DFT results

Crystal	Space group	Case	Method	Vacuum work function [eV]
CaSc$_3$Rh$_4$ (10$\bar{1}$1) surface	R$\bar{3}$m, rhombohedral	terminated by half a plane of Ca, with Rh beneath	r²SCAN	3.04
LaCo$_5$P$_3$ (100) surface	Cmcm, orthorhombic	LaCo$_5$P$_3$-terminated, with LaCo$_5$P$_3$ beneath	r²SCAN	4.06
LaRhAgGa$_2$ (100) surface	P4/nmm, tetragonal	8.6 Å slab	HSE	3.81
Zr$_2$Ta$_3$Ge$_4$ (120) surface	Pnma, orthorhombic	-	r²SCAN	4.14